Simulation summary

According to GGA-PBEsol, NbHfSi (space group P3m1, No. 156) has an orientation-averaged ρλ product of 12.26 10⁻¹⁶ Ω m², an in-plane ρ$_{0}$ × λ (⊥ c) of 10.47 10⁻¹⁶ Ω m², an out-of-plane (c-axis) ρλ product of 18.64 10⁻¹⁶ Ω m², a Poisson's ratio (Hill) of 0.360, a v$_{L}$ (polycrystal) of 4.614 km/s and a transverse sound velocity v$_{t}$ of the polycrystalline aggregate of 2.159 km/s. According to GGA-PBE, SnGeO$_{4}$ (space group P2$_{1}$/c, No. 14) (+1% biaxial strain in the (001) plane, other dimensions held) has a hole effective mass (harmonic mean over directions) of 1.563 m₀, an E$_{strain}$ of 2.306 meV/atom and a mean in-plane stress σ$_{∥}$ (positive = tensile) of 3.716 GPa. At the GGA-PBE level, rhenium sesquioxide (space group R$\bar{3}$c, No. 167) shows a shear modulus of elasticity of 132 GPa and an E of 345 GPa. At the r²SCAN level, Al$_{2}$Co$_{2}$Si (space group P$\bar{3}$m1, No. 164) shows a magnetization M of 0.00 μB per atom. At the GGA-PBEsol level, In$_{4}$P$_{3}$As (space group I$\bar{4}$2m, No. 121) shows a hole effective mass (harmonic mean over directions) of 0.069 m₀, a Hill-averaged shear modulus G$_{H}$ of 30.81 GPa, a VRH-averaged elastic modulus E of 79.59 GPa, a second-order elastic constant C$_{11}$ of 90.21 GPa and a second-order elastic constant C$_{12}$ of 50.31 GPa. According to r²SCAN+rVV10, KCaI3 (space group Cmcm) has a magnetization M of 0.00 μB per atom. According to the Bethe-Salpeter equation (on r²SCAN's bands), Pb$_{2}$BaF$_{6}$ (space group Immm, No. 71) has an E$_{b}$^BSE (lowest singlet exciton) of 1.239 eV, an E(first bright exciton) − E(S$_{1}$) of 102 meV, a total oscillator strength f$_{tot}$ of the first bright exciton of 4.75 per nm³, an oscillator strength of the first bright exciton along its strongest polarization direction of 14.3 per nm³ and a singlet–triplet energy gap ΔE$_{ST}$ of 523.7 meV. At the GGA-PBEsol level, PdNb$_{2}$ (space group Fmmm, No. 69) shows a magnetization M of 0.00 μB per atom. According to r²SCAN, TlRa2TaO6 (space group Fm-3m) has an electronic contribution to the dielectric constant from r2SCAN of 5.02. At the r²SCAN level, Cd$_{3}$Sr$_{2}$P (space group P$\bar{3}$m1, No. 164) shows a D$_{calc}$ of 4.95 g/cm³, an energy above the lowest-energy combination of other phases of 88 meV/atom, an E$_{coh}$ per atom of 2.28 eV/atom and a total DOS at the Fermi energy of 0.34 per eV per atom. At the r²SCAN level, BaF$_{6}$ (space group Fddd, No. 70) shows a calculated direct gap E$_{g}$^dir of 2.67 eV. According to HSE, BeF2 (space group P6222) has a calculated direct gap E$_{g}$^dir of 10.50 eV.